Formula	Symmetry	System	Functional	Result	measured
Ga2Mg2SrN4	Cm	temperature: 300 K	DFT-r2SCAN	lattice thermal conductivity along the a axis 7.2 W m-1 K-1; phonon thermal conductivity along b 13 W m-1 K-1; lattice thermal conductivity κ_l in the c direction 6.9 W m-1 K-1	-
BiSbO3	Pnnm	holes	HSE06 + spin-orbit coupling	900 K Seebeck coefficient when doped to 1e+18 carriers per cubic centimeter 826 μV K⁻¹; 900 K Seebeck coefficient when doped to 1e+19 carriers per cubic centimeter 627 μV K⁻¹; 900 K Seebeck coefficient when doped to 1e+20 carriers per cubic centimeter 429 μV K⁻¹; 900 K Seebeck coefficient when doped to 1e+21 carriers per cubic centimeter 233 μV K⁻¹	-
BaMnAs2O8	C2/m	-	r²SCAN+U and HSE06	maximum polar-mode LO frequency ω_LO 935 cm-1	-
GaCoHf2	P21/m	-	DFT-r2SCAN	worst-axis ρ_0λ 29.1 ×10⁻¹⁶ Ω m²	-
Mn3Al5	P4/mmm	(104) surface	DFT-r2SCAN	E_surf 1.3 J/m2	-
Cs2SO4	Pnma	-	PBE0	formation energy from the elements -1.9 eV/atom	formation enthalpy -1443 kJ/mol (orthorhombic)
Al4InAu3La2	P-4m2	-	DFT-r2SCAN	V_zz at the La nucleus 7.01 ×10²¹ V/m²; η of the EFG at La 0.36; magnitude of the La quadrupole coupling constant 34.9 MHz; max. NQR freq. (La) 7.38 MHz; V_zz at the In nucleus -14.8 ×10²¹ V/m²; η of the EFG at In 0.00	-
Ba3Te2S	Immm	-	r²SCAN + spin-orbit coupling	electronic band gap at the r2SCAN+SOC level 1.72 eV	-
NbCrCa2O6	P21/c	-	r²SCAN + spin-orbit coupling	m_orb(Cr) for M ∥ b -0.027 μB	-
thallium cadmium trichloride	Pnma	-	r²SCAN and r²SCAN+rVV10	ε_inf 3.93; ε_ionic 8.62; refr. index 1.98; optical anisotropy Δn 0.017; optical reflectivity at photon energies below E_g 0.108; electronic contribution to the polarizability 15.2 Å³ per formula unit	-
copper indium selenide	I-42m	-	DFT-HSE06	calculated bandgap energy 2.1 eV	CuInSe2 (tetragonal, I-42d): band gap 1.01 eV (direct)
Pd2PtTi	Cmcm	cell parameters taken from TiPtNi2	DFT-PBEsol	density of states N(E) averaged over approximately E_F ± 0.2 eV 0.334 states/eV per atom	-
Sr2Si2Se5	P21/c	F substitutional on Se (FSe), Wyckoff position 4e (0.33, 0.51, 0.29), at the chemical potential limit most favorable to the defect	r²SCAN+rVV10 with HSE06 band edges	formation energy at the VBM for charge state +1 -0.33 eV; formation energy at the VBM for charge state -1 3.68 eV	-
URhTlS3	Cmcm	-	DFT-r2SCAN	average partial charge on thallium by Bader partitioning 0.61 e; average partial charge on rhodium by Bader partitioning 0.09 e; average partial charge on uranium by Bader partitioning 2.00 e; average partial charge on sulfur by Bader partitioning -0.90 e	-
Fe6Co6Si5Te3	P-6	-	DFT-r2SCAN	shear modulus G 43 GPa; Young's modulus 112 GPa	-
MgZn2-type Re2Sc	-	-	PBEsol + spin-orbit coupling	Drude plasma energy 3.7 eV; rms Fermi velocity 0.36 ×10⁶ m/s; electronic density of states N(E_F) for both spin directions 0.70 per eV per atom; electron-phonon coupling parameter λ_ep 0.51; λ_tr 0.49; phonon energy at which the cumulative transport electron-phonon coupling reaches half its total 17 meV	-
NaRhSi2O6	C2/c	-	DFT-r2SCAN	volume 11 A^3/atom	-
film of fluorite-type HgF2(100) on tetragonal Zn3P2(001)	-	-	r²SCAN+rVV10	interfacial work of separation 2.21 J/m2; shortest distance across the interface 1.93 Å	-
InAsTe3	P21/m	-	the RPA on the volume (on r²SCAN's orbitals)	RPA atomic volume 30.13 A^3/atom	-
AlCuAg2Se4	I-4	-	DFT-r2SCAN	volume 24 A^3/atom	-
SnHfTe4	P3m1	-	vdW-DF3-opt1	volume 31 A^3/atom	-
P63/mmc MoSe2(0001) on P-6c2 BaTiSi3O9(0001)	-	-	r²SCAN+rVV10 with HSE06 band edges	valence-band offset (film minus the substrate) 2.54 eV; conduction-band offset (film minus the substrate) -1.13 eV	-
In2RuSc2	I4/mmm	-	DFT-r2SCAN	volume-normalized absorption cross section of a small nanosphere in water (400–700 nm) 12 μm²/μm³; volume-normalized absorption cross section of a small nanosphere in water (700–1350 nm) 3.1 μm²/μm³	-
MoWSe3S	P3m1	-	r²SCAN+rVV10	sulfur 3p occupation number per atom 4.3; barycentre of the filled part of the S 3p band referenced to the valence band edge E_v -4.38 eV	-
V2ScO6	Cm	-	r²SCAN+U	K_0 47 GPa	-
ZnRh2Sr	R-3m	-	DFT-r2SCAN	absorptive part of the interband relative permittivity at 3 eV 16; absorptive part of the interband relative permittivity at 5 eV 3.3	-
MgCaRb2Sb2	I4mm	-	DFT-r2SCAN	volume 38 A^3/atom	-
C9H6BrNO2	P21/c	-	r²SCAN+rVV10	hull distance 238 meV per atom; energy of cohesion 5.25 eV/atom; ρ_calc 1.90 g/cc	-
ScZrPtZn	Pmmm	-	DFT-r2SCAN	partial DOS of Sc 3d states at E_F per eV and Sc atom 0.69; partial DOS of Zr 4d states at E_F per eV and Zr atom 0.84; partial DOS of Pt 5d states at E_F per eV and Pt atom 0.27; partial DOS of Zn 3d states at E_F per eV and Zn atom 0.008	-
In5NbTi4	P4/mmm	-	DFT-r2SCAN	elastic stiffness C11 193 GPa; elastic stiffness C12 42.8 GPa; elastic stiffness C13 69.0 GPa; elastic stiffness C33 150 GPa; elastic stiffness C44 83.9 GPa; elastic stiffness C66 36.6 GPa	-
antiperovskite SnBa3O	-	-	DFT-PBEsol	formation energy from the elements -1.5 eV/atom	-
In3CuP2Te2	P-4m2	Mg substitutional on Cu (MgCu)	DFT-HSE06	(0/+) thermodynamic transition level above the valence band edge 0.80 eV; donor ionization energy (0/+) 0.00 eV	-